Simulation summary

| compound | space group | case | theory | remark | result |
|---|---|---|---|---|---|
| Ti2Mo2Ru | I4/mmm | -2.4% uniaxial strain along [100] | MACE-MPA-0 (machine-learned potential) | - | energy relative to the unstrained cell 10.03 meV/atom; uniaxial stress, positive in tension -8.644 GPa |
| La6Ru2Sn | C2/m | - | r2SCAN | - | nearest neighbours (La–Ru) 2.45 Å; nearest neighbours (La–Sn) 3.47 Å |
| CrBON | Pmc2_1 | - | r2SCAN | - | magnetic moment 0.00 μB per atom |
| InAlP (In content 43.75%)/InAlP (In content 12.5%) heterostructure, (001) orientation, at the in-plane lattice constant of GaAs | - | - | HSE06 with spin–orbit coupling | - | hole barrier from the first layer into the second 0.034 eV; calculated first layer's gap 2.177 eV; calculated second layer's gap 1.949 eV |
| Zn2VO3(PO4) | Cm | n-type carriers | r2SCAN with spin–orbit coupling | The electrons are so heavy that they may hop rather than move in bands, which the calculation assumes | Seebeck coefficient at 900 K (doping 1e+18 per cm³) -836 μV/K; Seebeck coefficient at 900 K (doping 1e+19 per cm³) -638 μV/K; Seebeck coefficient at 900 K (doping 1e+20 per cm³) -439 μV/K; Seebeck coefficient at 900 K (doping 1e+21 per cm³) -241 μV/K |
| WFe14Al | P4/mmm | - | r2SCAN | - | magnetic moment 2.13 μB per atom |
| (100)-oriented Ti4NbBi4 surface | I4/m | top layer Bi, then Ti | r2SCAN | - | outer atoms move out from slab middle (Bi) -0.01 Å |
| KMgMnCl6 | C2/c | at 300 K | r2SCAN+U+rVV10 | - | lattice thermal conductivity 0.85 W/(m K); isotopically pure lattice thermal conductivity 0.85 W/(m K); lattice thermal conductivity in 100 nm grains 0.79 W/(m K); lattice thermal diffusivity 0.58 mm²/s; isochoric heat capacity 1.47 MJ/(m³ K); heat capacity weighted anharmonic linewidth percent of frequency 6.6 |
| La6NiSn2 | Fm-3m | - | r2SCAN | - | plasma frequency 2.98 eV; rms Fermi velocity 3.44 ×10⁵ m/s; resistivity times mean free path 20.4 ×10⁻¹⁶ Ω m² |
| Dy2O2(CN2) | P-3m1 | holes | HSE06 | - | highest power factor over relaxation time (300 K) 19 ×10¹⁰ W/(m K² s); highest power factor over relaxation time (600 K) 38 ×10¹⁰ W/(m K² s); highest power factor over relaxation time (900 K) 53 ×10¹⁰ W/(m K² s) |
| CsCuO | Cmcm | - | r2SCAN+rVV10 | - | energy above hull 0.0 meV/atom; cohesive energy 3.68 eV/atom; density 4.67 g/cm³ |
| Mg2InTaO6 | R3 | temperature: 600 K | r2SCAN | - | lattice thermal conductivity 4.1 W/(m K); isotopically pure lattice thermal conductivity 4.1 W/(m K); lattice thermal conductivity in 100 nm grains 3.1 W/(m K); lattice thermal diffusivity 1.2 mm²/s; isochoric heat capacity 3.42 MJ/(m³ K); heat capacity weighted anharmonic linewidth percent of frequency 3.9 |
| C6H8AuCl5N4 | C2/c | - | r2SCAN+rVV10 | - | gap slope with pressure -151 meV/GPa; calculated gap slope with log volume 2.50 eV; calculated least direct gap slope with log volume 2.47 eV; hydrostatic bulk modulus 16.5 GPa |
| ScB4P5 | I-4 | - | r2SCAN | - | hole mass (harmonic mean over directions) 0.639 m_e |
| CaPdAl | Pbcm | - | r2SCAN | - | colour CIELAB (L*) 81; colour CIELAB (a*) -1; colour CIELAB (b*) 2; colour CIELAB (C*) 3 |
| Ti2NbMn2 | Cmcm | - | r2SCAN | - | field gradient Vzz (Nb) -4.10 ×10²¹ V/m²; field gradient's asymmetry (Nb) 0.07; quadrupole coupling size (Nb) 31.7 MHz; highest NQR line (Nb) 5.29 MHz |